First-principles data

Crystal, Space group, Functional, Result
La1 O1 Se2 Te1, P4/nmm, r²SCAN, volume of the unit cell 239.3 Å³; number of atoms in the cell 10; volume per atom 23.93 Å³
C1 Hf3 N3 Zr1, Immm, r2SCAN+SOC, cell volume V (16 atoms) 190.9 Å³; volume per atom 11.93 Å³
intermetallic Hf₂Ag, I4/mmm, GGA-PBEsol, cell volume 119.7 Å³; number of formula units Z 2
titanium zinc platinum phosphide TiZnPt₁₀P₂, I4/mmm, GGA-PBEsol, conventional cell volume 415.5 Å³; number of formula units Z 2
nickel hafnium antimonide Ni₂HfSb, P6₃/mmc, r2SCAN+rVV10, volume of the conventional unit cell 123.1 Å³; number of atoms in the cell 8
lanthanum nickel titanium nitride La₄NiTi₂N₇, P4₂/mmc, GGA-PBEsol, cell volume V 413.0 Å³; number of formula units Z 2
Hf2ZrS5Te, Cm, PBE+D3(BJ), conventional cell volume (Z = 2) 417.7 Å³
Al3 B4 O12 Tb1, R32, r²SCAN, cell volume (hexagonal axes) 540.6 Å³; number of formula units Z 3; volume per atom 9.010 Å³
silver bismuth selenide AgBiSe₂, I4₁/amd, r2SCAN+rVV10, volume of the unit cell 392.8 Å³; number of formula units Z 4; volume per atom 24.55 Å³
Y2TaCo2, Immm, r²SCAN, unit cell volume (10 atoms) 194.0 Å³; volume per atom 19.40 Å³
sodium lithium phosphide Na₂LiP, P6₃/mmc, r²SCAN, unit cell volume (8 atoms) 159.8 Å³
HfZrAl, P63/mmc, DFT-LDA, volume of the unit cell 114.5 Å³; number of atoms in the cell 6
I1 La1 O4 P2, P4/mmm, HSE, conventional cell volume (8 atoms) 123.0 Å³
zincblende CdSe, -, Stillinger-Weber (force field), volume of the unit cell (8 atoms) 221.4 Å³
intermetallic Ru₁₂AlGa₂, I4/m, GGA-PBEsol, unit cell volume (Z = 2) 405.0 Å³; volume per atom 13.50 Å³
cubic SrF₂, Fm3̄m, PW91, unit cell volume 200.4 Å³; number of atoms in the cell 12
Ge1 Si1 Sn1, C2/m, DFT-LDA, conventional cell volume 291.3 Å³; number of atoms in the cell 12
O2 Sc2 Te1, I4/mmm, GGA-PBE, unit cell volume 165.2 Å³; number of atoms in the cell 10
ordered Ga₀.₇₅Al₀.₂₅N, Cm, HSE, unit cell volume 177.9 Å³; number of atoms in the cell 16; volume per atom 11.12 Å³
Cl1 I3 K4, Im3̄m, PET-OMat-S (machine-learned potential), unit cell volume 612.7 Å³; number of formula units Z 2
Hg1 Se1 Te1 Zn1, R3m, GGA-PBEsol, conventional cell volume (hexagonal axes) 339.1 Å³; number of formula units Z 3
thorium ruthenium germanide ThRu₂Ge₂, I4/mmm, r²SCAN, cell volume V 182.2 Å³; number of formula units Z 2; volume per atom 18.22 Å³
Ge1 Li2 O3, Cmc2₁, MACE-MPA-0 (machine-learned potential), cell volume V 267.1 Å³; number of atoms in the cell 24
S1 Se4 Te1 Zn6, C222, DFT-LDA, volume of the conventional unit cell (24 atoms) 525.6 Å³; volume per atom 21.90 Å³
C2 F5 La1 N4 Sr3, Cm, HSE06+D3, cell volume V 420.9 Å³; number of atoms in the cell 30
intermetallic Hf₂Co₂Pd, P4/mbm, r²SCAN, volume of the unit cell 155.8 Å³; number of atoms in the cell 10
sodium hydride NaH, Fm3̄m, MS2, unit-cell volume (8 atoms) 108.4 Å³; volume per atom 13.55 Å³
intermetallic Ti₃Mo₂, I4/mmm, r2SCAN+rVV10, volume of the conventional unit cell (10 atoms) 160.6 Å³; volume per atom 16.06 Å³
intermetallic Fe₂Co₅Ir, I4/mmm, r²SCAN, volume of the conventional unit cell (Z = 2) 187.0 Å³; volume per atom 11.69 Å³
Nb4CrMoB4, P4/m, HSE, cell volume V 116.7 Å³; number of atoms in the cell 10
lutetium nickel iridium boride Lu₃Ni₂Ir₄B₃, C222, r²SCAN, unit cell volume 344.9 Å³; number of atoms in the cell 24; volume per atom 14.37 Å³
strontium lanthanum rhodium silicide SrLa₂Rh₃Si₃, Pmmn, r2SCAN+rVV10, cell volume 378.9 Å³; number of atoms in the cell 18